{"formula": "Gd₂WO₆", "sg": "P2₁2₁2₁", "xc": "r2SCAN", "elastic constant (C44) [GPa]": 58.0, "elastic constant (C55) [GPa]": 59.3, "elastic constant (C66) [GPa]": 66.5}
{"formula": "La₄PtAsTe₂", "sg": "P2/m", "xc": "r2SCAN+rVV10", "elastic constant (C46) [GPa]": 10.1}
{"formula": "CdAs₂", "sg": "Pna2₁", "xc": "r2SCAN+rVV10", "elastic constant (C44) [GPa]": 31.1, "elastic constant (C55) [GPa]": 22.5, "elastic constant (C66) [GPa]": 22.4}
{"formula": "Ba₂Zn₂Ge", "sg": "C2/m", "xc": "r2SCAN", "elastic constant (C46) [GPa]": -0.4}
{"formula": "Hg₄BeSe₅", "sg": "I-4", "xc": "r2SCAN+rVV10", "elastic constant (C11) [GPa]": 75.7, "elastic constant (C12) [GPa]": 44.7, "elastic constant (C13) [GPa]": 51.1, "elastic constant (C33) [GPa]": 73.6, "elastic constant (C44) [GPa]": 25.3, "elastic constant (C66) [GPa]": 19.8}
{"formula": "Sr3Ir4Zn2", "sg": "C2/m", "xc": "r2SCAN", "elastic constant (C46) [GPa]": 9.0}
{"formula": "CsRb₂PaO₄", "sg": "C2/m", "xc": "r2SCAN", "elastic constant (C44) [GPa]": 23.2, "elastic constant (C55) [GPa]": 18.0, "elastic constant (C66) [GPa]": 18.7, "elastic constant (C15) [GPa]": -2.5, "elastic constant (C25) [GPa]": -5.5, "elastic constant (C35) [GPa]": -20.9}
{"formula": "Cu₂V₂O₇", "sg": "P-1", "xc": "r2SCAN", "elastic constant (C44) [GPa]": 42.7, "elastic constant (C55) [GPa]": 58.3, "elastic constant (C66) [GPa]": 46.7, "elastic constant (C14) [GPa]": -3.7, "elastic constant (C15) [GPa]": 33.6, "elastic constant (C16) [GPa]": 9.3}
{"formula": "ZnGa₂O₄", "sg": "Imma", "xc": "r2SCAN", "elastic constant (C11) [GPa]": 329, "elastic constant (C12) [GPa]": 108, "elastic constant (C13) [GPa]": 166, "elastic constant (C22) [GPa]": 347, "elastic constant (C23) [GPa]": 168, "elastic constant (C33) [GPa]": 289}
{"formula": "GaZrBr₇", "sg": "Pc", "xc": "r2SCAN+rVV10", "elastic constant (C11) [GPa]": 15.1, "elastic constant (C12) [GPa]": 3.5, "elastic constant (C13) [GPa]": 5.2, "elastic constant (C22) [GPa]": 30.1, "elastic constant (C23) [GPa]": 4.2, "elastic constant (C33) [GPa]": 17.4}
{"formula": "Y₈Ge₃PSe₄", "sg": "R-3m", "xc": "r2SCAN", "elastic constant (C11) [GPa]": 142, "elastic constant (C12) [GPa]": 38.0, "elastic constant (C13) [GPa]": 46.5, "elastic constant (C33) [GPa]": 127, "elastic constant (C44) [GPa]": 61.4, "elastic constant (C14) [GPa]": -14.9}
{"formula": "Tl₄CrI₆", "sg": "Cccm", "xc": "r2SCAN+U+rVV10", "elastic constant (C11) [GPa]": 33.0, "elastic constant (C12) [GPa]": 8.3, "elastic constant (C13) [GPa]": 13.2, "elastic constant (C22) [GPa]": 30.6, "elastic constant (C23) [GPa]": 13.0, "elastic constant (C33) [GPa]": 30.5}
{"formula": "Sc₂Pt", "sg": "Pnma", "xc": "r2SCAN", "elastic constant (C44) [GPa]": 26.7, "elastic constant (C55) [GPa]": 20.0, "elastic constant (C66) [GPa]": 39.3}
{"formula": "Ba₂CdS₃", "sg": "Pnma", "xc": "r2SCAN+rVV10", "elastic constant (C11) [GPa]": 72.7, "elastic constant (C12) [GPa]": 35.3, "elastic constant (C13) [GPa]": 31.6, "elastic constant (C22) [GPa]": 87.8, "elastic constant (C23) [GPa]": 28.1, "elastic constant (C33) [GPa]": 76.9}
{"formula": "Ga₂(SO₄)(TeO₃)(OH)₂", "sg": "P2₁/m", "xc": "r2SCAN+rVV10", "elastic constant (C11) [GPa]": 135, "elastic constant (C12) [GPa]": 46.2, "elastic constant (C13) [GPa]": 45.7, "elastic constant (C22) [GPa]": 155, "elastic constant (C23) [GPa]": 30.5, "elastic constant (C33) [GPa]": 80.1}
{"formula": "ZnAl₂Te₂Se₂", "sg": "P1", "xc": "r2SCAN+rVV10", "elastic constant (C45) [GPa]": -0.1, "elastic constant (C46) [GPa]": 0.7, "elastic constant (C56) [GPa]": 0.2}